compound  symmetry  theory  cell volume V (44 atoms) [Å³]
ZrBaSi2O7  Imma, orthorhombic  GGA-PBEsol  472.4